First-principles data

LiLaGe2 in Pnma | HSE06 + spin-orbit coupling | undoped conductivity over relaxation time (c, 300 K) 49 ×10¹⁸ per Ω m s | undoped conductivity over relaxation time (c, 600 K) 50 ×10¹⁸ per Ω m s | undoped conductivity over relaxation time (c, 900 K) 51 ×10¹⁸ per Ω m s
PtRb2As2 in Cmcm | r²SCAN + spin-orbit coupling (remark: The undoped crystal's own electrons and holes change the coefficient by 10 μV/K or more up to 10¹⁹ per cm³ at 600 K and up to 10²⁰ at 900 K, and the second set's often at heavier doping and lower temperature too. Those values, of which some even have their sign reversed, hang on the gap, and on giving electrons and holes the same relaxation time. r2SCAN usually makes a gap too narrow) | undoped conductivity over relaxation time (300 K) 0.00016 ×10¹⁸ per Ω m s | undoped conductivity over relaxation time (600 K) 0.11 ×10¹⁸ per Ω m s | undoped conductivity over relaxation time (900 K) 1.0 ×10¹⁸ per Ω m s
LiSbS2 in C2/c | r²SCAN + spin-orbit coupling (remark: The undoped crystal's own electrons and holes change the coefficient by 10 μV/K or more up to 10¹⁸ per cm³ at 600 K and up to 10¹⁹ at 900 K, and the second set's often at heavier doping and lower temperature too. Those values hang on the gap, and on giving electrons and holes the same relaxation time. r2SCAN usually makes a gap too narrow. HSE06 gives these bands a gap of 0.92 eV) | undoped conductivity over relaxation time (third, 300 K) 7.5e-06 ×10¹⁸ per Ω m s | undoped conductivity over relaxation time (third, 600 K) 0.0057 ×10¹⁸ per Ω m s | undoped conductivity over relaxation time (third, 900 K) 0.065 ×10¹⁸ per Ω m s
ZrPbTl2S4 in C2/c | r²SCAN + spin-orbit coupling (remark: The undoped crystal's own electrons and holes change the coefficient by 10 μV/K or more up to 10¹⁸ per cm³ at 900 K, and the second set's often at heavier doping and lower temperature too. Those values hang on the gap, and on giving electrons and holes the same relaxation time. r2SCAN usually makes a gap too narrow. HSE06 gives these bands a gap of 1.19 eV) | undoped conductivity over relaxation time (600 K) 0.00034 ×10¹⁸ per Ω m s | undoped conductivity over relaxation time (900 K) 0.012 ×10¹⁸ per Ω m s
Cd2GeAs4 in Pnma | r²SCAN + spin-orbit coupling (remark: The undoped crystal's own electrons and holes change the coefficient by 10 μV/K or more up to 10¹⁸ per cm³ at 600 K and up to 10¹⁹ at 900 K, and the second set's often at heavier doping and lower temperature too. Those values, of which some even have their sign reversed, hang on the gap, and on giving electrons and holes the same relaxation time. r2SCAN usually makes a gap too narrow. HSE06 gives these bands a gap of 0.66 eV) | undoped conductivity over relaxation time (a, 300 K) 0.00041 ×10¹⁸ per Ω m s | undoped conductivity over relaxation time (a, 600 K) 0.052 ×10¹⁸ per Ω m s | undoped conductivity over relaxation time (a, 900 K) 0.39 ×10¹⁸ per Ω m s | undoped conductivity over relaxation time (b, 300 K) 0.00074 ×10¹⁸ per Ω m s | undoped conductivity over relaxation time (b, 600 K) 0.092 ×10¹⁸ per Ω m s | undoped conductivity over relaxation time (b, 900 K) 0.66 ×10¹⁸ per Ω m s
SrGaGeH in P3m1 | r²SCAN + spin-orbit coupling (remark: The undoped crystal's own electrons and holes change the coefficient by 10 μV/K or more up to 10¹⁸ per cm³ at 900 K, and the second set's often at heavier doping and lower temperature too. Those values hang on the gap, and on giving electrons and holes the same relaxation time. r2SCAN usually makes a gap too narrow. HSE06 gives these bands a gap of 0.97 eV) | undoped conductivity over relaxation time (600 K) 0.0037 ×10¹⁸ per Ω m s | undoped conductivity over relaxation time (900 K) 0.094 ×10¹⁸ per Ω m s
AgCdInS3 in Cm | r²SCAN + spin-orbit coupling (remark: The undoped crystal's own electrons and holes change the coefficient by 10 μV/K or more up to 10¹⁸ per cm³ at 600 K and up to 10¹⁹ at 900 K, and the second set's often at heavier doping and lower temperature too. Those values, of which some even have their sign reversed, hang on the gap, and on giving electrons and holes the same relaxation time. r2SCAN usually makes a gap too narrow. HSE06 gives these bands a gap of 1.25 eV) | undoped conductivity over relaxation time (best conducting, 600 K) 0.024 ×10¹⁸ per Ω m s | undoped conductivity over relaxation time (best conducting, 900 K) 0.28 ×10¹⁸ per Ω m s | undoped conductivity over relaxation time (second, 600 K) 0.016 ×10¹⁸ per Ω m s | undoped conductivity over relaxation time (second, 900 K) 0.18 ×10¹⁸ per Ω m s | undoped conductivity over relaxation time (third, 600 K) 0.015 ×10¹⁸ per Ω m s | undoped conductivity over relaxation time (third, 900 K) 0.17 ×10¹⁸ per Ω m s
Ag2ZnSnTeS3 in Cm | r²SCAN + spin-orbit coupling (remark: The undoped crystal's own electrons and holes change the coefficient by 10 μV/K or more up to 10¹⁹ per cm³ at 600 K and up to 10²⁰ at 900 K, and the second set's often at heavier doping and lower temperature too. Those values, of which some even have their sign reversed, hang on the gap, and on giving electrons and holes the same relaxation time. r2SCAN usually makes a gap too narrow. HSE06 gives these bands a gap of 0.89 eV) | undoped conductivity over relaxation time (best conducting, 300 K) 0.0035 ×10¹⁸ per Ω m s | undoped conductivity over relaxation time (best conducting, 600 K) 0.28 ×10¹⁸ per Ω m s | undoped conductivity over relaxation time (best conducting, 900 K) 1.4 ×10¹⁸ per Ω m s | undoped conductivity over relaxation time (second, 300 K) 0.0025 ×10¹⁸ per Ω m s | undoped conductivity over relaxation time (second, 600 K) 0.21 ×10¹⁸ per Ω m s | undoped conductivity over relaxation time (second, 900 K) 1.0 ×10¹⁸ per Ω m s
Pd3P2S8 (palladium thiophosphate) in P-3m1 | r²SCAN + spin-orbit coupling | undoped conductivity over relaxation time (a, 900 K) 0.00039 ×10¹⁸ per Ω m s | undoped conductivity over relaxation time (c, 900 K) 0.00030 ×10¹⁸ per Ω m s
ZrCuBiS4 in Imma | HSE06 + spin-orbit coupling | undoped conductivity over relaxation time (a, 600 K) 0.00084 ×10¹⁸ per Ω m s | undoped conductivity over relaxation time (a, 900 K) 0.031 ×10¹⁸ per Ω m s | undoped conductivity over relaxation time (b, 600 K) 0.00086 ×10¹⁸ per Ω m s | undoped conductivity over relaxation time (b, 900 K) 0.029 ×10¹⁸ per Ω m s | undoped conductivity over relaxation time (c, 600 K) 0.00082 ×10¹⁸ per Ω m s | undoped conductivity over relaxation time (c, 900 K) 0.026 ×10¹⁸ per Ω m s
stannite-type silver zinc tin sulfide | r²SCAN + spin-orbit coupling (remark: The undoped crystal's own electrons and holes change the coefficient by 10 μV/K or more up to 10¹⁸ per cm³ at 600 K and up to 10¹⁹ at 900 K, and the second set's often at heavier doping and lower temperature too. Those values, of which some even have their sign reversed, hang on the gap, and on giving electrons and holes the same relaxation time. r2SCAN usually makes a gap too narrow. HSE06 gives these bands a gap of 1.34 eV) | undoped conductivity over relaxation time (a, 600 K) 0.0095 ×10¹⁸ per Ω m s | undoped conductivity over relaxation time (a, 900 K) 0.15 ×10¹⁸ per Ω m s | undoped conductivity over relaxation time (c, 600 K) 0.0070 ×10¹⁸ per Ω m s | undoped conductivity over relaxation time (c, 900 K) 0.11 ×10¹⁸ per Ω m s
CdBaGe in P63/mmc | r²SCAN + spin-orbit coupling (remark: The undoped crystal's own electrons and holes change the coefficient by 10 μV/K or more up to 10²⁰ per cm³ at 300 K, up to 10²⁰ at 600 K and up to 10²⁰ at 900 K, and the second set's often at heavier doping and lower temperature too. Those values, of which some even have their sign reversed, hang on the overlap, and on giving electrons and holes the same relaxation time. r2SCAN can close a real gap. HSE06 gives these bands no gap) | undoped conductivity over relaxation time (300 K) 20 ×10¹⁸ per Ω m s | undoped conductivity over relaxation time (600 K) 23 ×10¹⁸ per Ω m s | undoped conductivity over relaxation time (900 K) 28 ×10¹⁸ per Ω m s
AgP3S6 in P2/c | r²SCAN + spin-orbit coupling | undoped conductivity over relaxation time (900 K) 8.2e-05 ×10¹⁸ per Ω m s
CsCl-type BeTi | r²SCAN + spin-orbit coupling (remark: The undoped crystal's own electrons and holes change the coefficient by 10 μV/K or more up to 10²¹ per cm³ at 300 K, up to 10²¹ at 600 K and up to 10²¹ at 900 K, and the second set's often at heavier doping and lower temperature too. Those values hang on the overlap, and on giving electrons and holes the same relaxation time. HSE06 gives these bands no gap) | undoped conductivity over relaxation time (300 K) 120 ×10¹⁸ per Ω m s | undoped conductivity over relaxation time (600 K) 120 ×10¹⁸ per Ω m s | undoped conductivity over relaxation time (900 K) 130 ×10¹⁸ per Ω m s
SrBa4Te5 in R-3m | r²SCAN + spin-orbit coupling | undoped conductivity over relaxation time (a, 900 K) 0.00024 ×10¹⁸ per Ω m s | undoped conductivity over relaxation time (c, 900 K) 0.00018 ×10¹⁸ per Ω m s
CuBiS in P1 | r²SCAN + spin-orbit coupling (remark: The undoped crystal's own electrons and holes change the coefficient by 10 μV/K or more up to 10²¹ per cm³ at 300 K, up to 10²¹ at 600 K and up to 10²¹ at 900 K, and the second set's often at heavier doping and lower temperature too. Those values, of which some even have their sign reversed, hang on the overlap, and on giving electrons and holes the same relaxation time. r2SCAN can close a real gap. HSE06 gives these bands no gap) | undoped conductivity over relaxation time (300 K) 38 ×10¹⁸ per Ω m s | undoped conductivity over relaxation time (600 K) 41 ×10¹⁸ per Ω m s | undoped conductivity over relaxation time (900 K) 46 ×10¹⁸ per Ω m s